1. monoclinic La3IrBiO (lanthanum iridium bismuth oxide) in P2_1/m, #11: r2SCAN+rVV10 unit cell volume (12 atoms) 351.5 Å³
2. orthorhombic KC2N3 in Imm2, #44: DFT (r2SCAN) unit cell volume (Z = 2) 284.3 Å³
3. orthorhombic Ti2CoPd3Ge3 (titanium cobalt palladium germanide) in Amm2, #38: SevenNet-l3i5 (machine-learned potential) unit cell volume (18 atoms) 276.2 Å³
4. B2 CaPd: MACE-MPA-0 (machine-learned potential) unit cell volume 43.84 Å³, number of formula units Z 1, volume per atom 21.92 Å³
5. tetragonal Sc3BC3 in P4/mmm, #123: DFT (r2SCAN) unit cell volume (7 atoms) 86.31 Å³
6. Ruddlesden-Popper Ba2PbO4 in I4/mmm: DFT (PBEsol) unit cell volume 247.8 Å³, number of atoms in the cell 14
7. Ti3Co3Ge2Si in P-62m: PET-OMat-S (machine-learned potential) unit cell volume 121.2 Å³, number of formula units Z 1
8. rhombohedral Ca2Pt3Sb (calcium platinum antimonide) in R-3m, #166: MACE-MPA-0 (machine-learned potential) unit cell volume (hexagonal axes, Z = 3) 366.7 Å³, volume per atom 20.37 Å³
9. TiO2-II in Pbcn: SevenNet-0 (machine-learned potential) unit cell volume (12 atoms) 126.0 Å³
10. orthorhombic NaGe3P3 in Pmc2_1, #26: DFT (r2SCAN) unit cell volume 318.4 Å³, number of formula units Z 2
11. orthorhombic intermetallic LuPd2Ag2 in Cmmm, #65: DFT (PBEsol) unit cell volume (20 atoms) 336.4 Å³
12. CaAs2O6 in P-31m: DFT (PBEsol) unit cell volume 104.7 Å³, number of atoms in the cell 9
13. body-centered tetragonal In: DFT (r2SCAN) unit cell volume 52.55 Å³, number of atoms in the cell 2
14. triclinic Ce2AuP2O in P-1, #2: DFT (r2SCAN) unit cell volume (12 atoms) 245.6 Å³, volume per atom 20.47 Å³
15. tetragonal intermetallic Rh5Ni in P4/mmm, #123: DFT (PBEsol) unit cell volume (6 atoms) 78.10 Å³
16. cubic Ca2NiSbO6 in Fm-3m, #225: TM unit cell volume 460.7 Å³, number of formula units Z 4